First-principles data

crystal; symmetry; functional; result
CsBaPuBr6; P-31c, #163; r2SCAN+U; "minimum Pu–Br interatomic distance 2.89 Å; minimum Ba–Br interatomic distance 3.22 Å; minimum Cs–Br interatomic distance 3.65 Å"
Co2S3; P21/m; r²SCAN; minimum Co–S interatomic distance 2.19 Å